Calculated properties

[DFT-PBEsol] (1 0 0)-oriented CdSn4Se5 surface in #87, 4.7 Å thin film: γ_surf = 0.4 J m⁻²
[HISS] (0 0 1)-oriented TiCoNi2Si2 surface in #11, 13.9 Å thin film (remark: doubtful: it includes the strain energy of another functional's geometry): γ_surf = 2.7 J m⁻²
[DFT-r2SCAN] (0001)-oriented CaBiF6 surface in #148 (remark: perhaps lowered by a distortion): γ_surf = 0.2 J m⁻²
[DFT-r2SCAN] tetra-auricupride (CuAu), (1 0 1)-oriented surface, CuAu-terminated, with CuAu beneath: γ_surf = 1.1 J m⁻²
[MACE-MPA-0 (machine-learned potential)] (11-20)-oriented CoNiCu2 surface in #156, 3.7 Å thin film: γ_surf = 2.0 J m⁻²
[DFT-r2SCAN] (1 1 0)-oriented MnBe3 surface in #123: γ_surf = 2.7 J m⁻²
[DFT-HSE06] (1 0 0)-oriented Cu2SiSe3 surface in #36, 5.7 Å thin film: γ_surf = 0.2 J m⁻²
[DFT-PBEsol] NbV3Cr4Al4 in P-3m1, (10-12) surface: γ_surf = 2.4 J m⁻²